DFT results

DFT-r2SCAN run on intermetallic NiRhPt14 in No. 38 finished: E_form = 0.01 eV per atom
DFT-PBEsol run on Ti5Ru3 in Im-3m finished: E_form = -0.53 eV per atom
DFT-HSE06 run on intermetallic Co6PdPt3Ni4 in No. 1 (remark: doubtful: it includes the strain energy of another functional's geometry) finished: E_form = -0.26 eV per atom
AM05 run on InAlN2 (indium aluminum nitride) in No. 33 (remark: doubtful: it includes the strain energy of another functional's geometry) finished: E_form = -0.78 eV per atom